According to OFR2, AlInPSb (space group Cm) has a unit cell volume of 427.0 Å³ and a number of formula units Z of 4.
According to DFT (LDA), CaCN2 (space group R-3m, No. 166) has a unit cell volume (hexagonal axes, Z = 3) of 165.8 Å³ and a volume per atom of 13.82 Å³.
According to r2SCAN+D3, alpha-MnSO4 (remark: D3 may have made this false) has a unit cell volume (24 atoms) of 284.2 Å³.
According to DFT-PBEsol, HfAs (space group P4/nmm) has a unit cell volume (Z = 2) of 76.26 Å³.
At the SevenNet-0 (machine-learned potential) level, barium titanium oxide (Ba3Ti2O7) (space group I4/mmm, No. 139) shows a unit cell volume of 352.9 Å³ and a number of atoms in the cell of 24.
According to DFT-PBEsol, rock-salt GaAs (space group Fm-3m) has a unit cell volume (8 atoms) of 150.4 Å³.
According to PET-OMAD-S (machine-learned potential), IrCuIn2 intermetallic (space group P4/mmm, No. 123) has a unit cell volume of 66.19 Å³ and a number of formula units Z of 1.
According to DFT (r2SCAN), praseodymium iridium oxide (Pr3IrO7) (space group Cmcm, No. 63) has a unit cell volume (Z = 4) of 627.0 Å³.
According to PET-MAD-S 1.6 (machine-learned potential), rhombohedral BaTiO3 has a unit cell volume (hexagonal axes) of 195.5 Å³ and a number of atoms in the cell of 15.
According to PET-OMAD-S (machine-learned potential), Al2PAs (space group Ima2) has a unit cell volume (32 atoms) of 692.2 Å³.
At the r2SCAN-L level, mixed-valence perovskite CsAuCl3 shows a unit cell volume of 609.4 Å³, a number of atoms in the cell of 20 and a volume per atom of 30.47 Å³.
At the BEEF-vdW level, In2AlSb2As (space group P3m1) shows a unit cell volume (Z = 2) of 391.2 Å³.
According to hybrid DFT (HSE06), LuO(OH) (space group P21/c, No. 14) has a unit cell volume of 165.3 Å³, a number of formula units Z of 4 and a volume per atom of 10.33 Å³.
At the DFT-PBEsol level, lithium lanthanum titanium oxide (LiLaTi2O6) (space group I-42m, No. 121) shows a unit cell volume (Z = 2) of 222.8 Å³.
At the SevenNet-0 (machine-learned potential) level, Ga2AlAs2Sb (space group P3m1) shows a unit cell volume of 153.2 Å³ and a number of formula units Z of 1.
According to optB88-vdW, CdI2-type SnSe2 has a unit cell volume (3 atoms) of 82.08 Å³.
At the DFT (LDA) level, lutetium tantalum oxide (LuTaO4) (space group P-4m2, No. 115) shows a unit cell volume (Z = 1) of 64.13 Å³ and a volume per atom of 10.69 Å³.
At the RPBE level, Tb3Fe5O12 garnet shows a unit cell volume (160 atoms) of 1992 Å³.
At the MACE-MPA-0+D3(BJ) (machine-learned potential) level, CSi3O8 (space group C2) shows a unit cell volume of 279.3 Å³, a number of formula units Z of 2 and a volume per atom of 11.64 Å³.
According to PET-OMat-S (machine-learned potential), ScPd2CuGa2 (space group P-3m1) has a unit cell volume (Z = 1) of 95.56 Å³.
According to DFT-PBEsol, Na2InAsI6 (space group R3, No. 146) has a unit cell volume (hexagonal axes) of 1130 Å³ and a number of atoms in the cell of 30.
According to MACE-MPA-0 (machine-learned potential), CsCl-type CaHg (space group Pm-3m, No. 221) has a unit cell volume of 55.02 Å³ and a number of formula units Z of 1.
According to SevenNet-l3i5 (machine-learned potential), lanthanum indium tin germanide (La4InSnGe4) (space group P4/m, No. 83) has a unit cell volume of 266.1 Å³, a number of formula units Z of 1 and a volume per atom of 26.61 Å³.
At the SCAN level, rock-salt RbBr (space group Fm-3m, No. 225) shows a unit cell volume (Z = 4) of 327.2 Å³.